Computed values

tetragonal Sr3GeO5 (space group I4cm, #108) by r²SCAN => bulk over shear modulus 1.60, longitudinal sound speed 5.40 km/s, transverse sound speed 3.15 km/s, mean sound speed 3.49 km/s, Debye temperature 423 K, minimum lattice thermal conductivity 1.1 W/(m K)
orthorhombic Sc4GeSe3 (space group Cmmm, #65) by r²SCAN (remark: metallic, and in good metals electrons carry most of the heat) => bulk over shear modulus 1.53, longitudinal sound speed 5.64 km/s, transverse sound speed 3.34 km/s, mean sound speed 3.70 km/s, Debye temperature 401 K, minimum lattice thermal conductivity 0.91 W/(m K)
orthorhombic KPO2F2 (space group Pnma, #62) by r²SCAN => bulk over shear modulus 2.92, longitudinal sound speed 3.36 km/s, transverse sound speed 1.63 km/s, mean sound speed 1.83 km/s, Debye temperature 219 K, minimum lattice thermal conductivity 0.60 W/(m K)
trigonal RhCaTeO6 (space group P312, #149) by r²SCAN => bulk over shear modulus 2.03, longitudinal sound speed 5.97 km/s, transverse sound speed 3.25 km/s, mean sound speed 3.63 km/s, Debye temperature 460 K, minimum lattice thermal conductivity 1.3 W/(m K)
tetragonal AlZnCu2S4 (space group I-42m, #121) by r²SCAN (remark: metallic, and in good metals electrons carry most of the heat) => bulk over shear modulus 2.78, longitudinal sound speed 5.63 km/s, transverse sound speed 2.78 km/s, mean sound speed 3.12 km/s, Debye temperature 351 K, minimum lattice thermal conductivity 0.89 W/(m K)
orthorhombic Au6AgCa3Ge4 (space group Imm2, #44) by r²SCAN (remark: metallic, and in good metals electrons carry most of the heat) => bulk over shear modulus 3.74, longitudinal sound speed 3.44 km/s, transverse sound speed 1.53 km/s, mean sound speed 1.73 km/s, Debye temperature 189 K, minimum lattice thermal conductivity 0.49 W/(m K)
orthorhombic CoMn2Ge (space group Imm2, #44) by r²SCAN (remark: metallic, and in good metals electrons carry most of the heat) => bulk over shear modulus 2.64, longitudinal sound speed 4.74 km/s, transverse sound speed 2.38 km/s, mean sound speed 2.67 km/s, Debye temperature 337 K, minimum lattice thermal conductivity 0.95 W/(m K)
Ba3LuIr2O9 (space group P63/mmc) by r²SCAN (remark: metallic, and in good metals electrons carry most of the heat) => bulk over shear modulus 2.57, longitudinal sound speed 4.91 km/s, transverse sound speed 2.49 km/s, mean sound speed 2.79 km/s, Debye temperature 342 K, minimum lattice thermal conductivity 0.93 W/(m K)
K2NaInAs2 (space group Ibam) by r²SCAN+rVV10 => bulk over shear modulus 1.72, longitudinal sound speed 3.58 km/s, transverse sound speed 2.05 km/s, mean sound speed 2.27 km/s, Debye temperature 221 K, minimum lattice thermal conductivity 0.46 W/(m K)
monoclinic Au8Mg2Y (space group C2/m, #12) by r²SCAN (remark: metallic, and in good metals electrons carry most of the heat) => bulk over shear modulus 4.09, longitudinal sound speed 3.26 km/s, transverse sound speed 1.40 km/s, mean sound speed 1.58 km/s, Debye temperature 179 K, minimum lattice thermal conductivity 0.49 W/(m K)
monoclinic AgPd2 (space group C2/m, #12) by r²SCAN (remark: metallic, and in good metals electrons carry most of the heat) => bulk over shear modulus 3.39, longitudinal sound speed 4.32 km/s, transverse sound speed 1.99 km/s, mean sound speed 2.24 km/s, Debye temperature 266 K, minimum lattice thermal conductivity 0.74 W/(m K)
rhombohedral AuPdRh2Ba6 (space group R3, #146) by r²SCAN (remark: metallic, and in good metals electrons carry most of the heat) => bulk over shear modulus 2.91, longitudinal sound speed 2.56 km/s, transverse sound speed 1.24 km/s, mean sound speed 1.39 km/s, Debye temperature 123 K, minimum lattice thermal conductivity 0.24 W/(m K)
triclinic Zr7N8 (space group P-1, #2) by r²SCAN (remark: metallic, and in good metals electrons carry most of the heat) => bulk over shear modulus 1.53, longitudinal sound speed 8.17 km/s, transverse sound speed 4.83 km/s, mean sound speed 5.35 km/s, Debye temperature 683 K, minimum lattice thermal conductivity 1.8 W/(m K)
orthorhombic In5NbSc6 (space group Cmmm, #65) by r²SCAN (remark: metallic, and in good metals electrons carry most of the heat) => bulk over shear modulus 2.16, longitudinal sound speed 4.65 km/s, transverse sound speed 2.49 km/s, mean sound speed 2.78 km/s, Debye temperature 296 K, minimum lattice thermal conductivity 0.68 W/(m K)
trigonal Rh3NbMg2 (space group P-3m1, #164) by r²SCAN (remark: metallic, and in good metals electrons carry most of the heat) => bulk over shear modulus 2.08, longitudinal sound speed 5.80 km/s, transverse sound speed 3.14 km/s, mean sound speed 3.50 km/s, Debye temperature 422 K, minimum lattice thermal conductivity 1.1 W/(m K)
hexagonal Fe3YSi2 (space group P6_3/mmc, #194) by r²SCAN (remark: metallic, and in good metals electrons carry most of the heat) => bulk over shear modulus 1.59, longitudinal sound speed 6.29 km/s, transverse sound speed 3.68 km/s, mean sound speed 4.08 km/s, Debye temperature 493 K, minimum lattice thermal conductivity 1.2 W/(m K)
HfTiRuRh (space group F-43m) by r²SCAN (remark: metallic, and in good metals electrons carry most of the heat) => bulk over shear modulus 4.02, longitudinal sound speed 4.92 km/s, transverse sound speed 2.13 km/s, mean sound speed 2.40 km/s, Debye temperature 285 K, minimum lattice thermal conductivity 0.81 W/(m K)
monoclinic AuCuRb2S2 (space group C2/m, #12) by r²SCAN+rVV10 => bulk over shear modulus 2.53, longitudinal sound speed 2.66 km/s, transverse sound speed 1.35 km/s, mean sound speed 1.52 km/s, Debye temperature 144 K, minimum lattice thermal conductivity 0.30 W/(m K)
Ba3SeF3 (space group R-3) by r²SCAN+rVV10 => bulk over shear modulus 1.96, longitudinal sound speed 3.84 km/s, transverse sound speed 2.12 km/s, mean sound speed 2.36 km/s, Debye temperature 233 K, minimum lattice thermal conductivity 0.49 W/(m K)
ScIrO4 (space group P21/c) by r²SCAN => bulk over shear modulus 2.62, longitudinal sound speed 6.25 km/s, transverse sound speed 3.15 km/s, mean sound speed 3.53 km/s, Debye temperature 470 K, minimum lattice thermal conductivity 1.4 W/(m K)
monoclinic BeZnSe2 (space group Cm, #8) by r²SCAN => bulk over shear modulus 1.76, longitudinal sound speed 5.09 km/s, transverse sound speed 2.89 km/s, mean sound speed 3.22 km/s, Debye temperature 354 K, minimum lattice thermal conductivity 0.83 W/(m K)
orthorhombic TiBiS3 (space group Pnma, #62) by r²SCAN+rVV10 => bulk over shear modulus 1.59, longitudinal sound speed 3.88 km/s, transverse sound speed 2.27 km/s, mean sound speed 2.52 km/s, Debye temperature 271 K, minimum lattice thermal conductivity 0.61 W/(m K)
rhombohedral CuSr2O2Br (space group R-3m, #166) by r²SCAN => bulk over shear modulus 2.61, longitudinal sound speed 4.29 km/s, transverse sound speed 2.16 km/s, mean sound speed 2.42 km/s, Debye temperature 256 K, minimum lattice thermal conductivity 0.60 W/(m K)
orthorhombic Al5ZnFe4 (space group Pmmm, #47) by r²SCAN (remark: metallic, and in good metals electrons carry most of the heat) => bulk over shear modulus 1.71, longitudinal sound speed 6.44 km/s, transverse sound speed 3.69 km/s, mean sound speed 4.10 km/s, Debye temperature 520 K, minimum lattice thermal conductivity 1.4 W/(m K)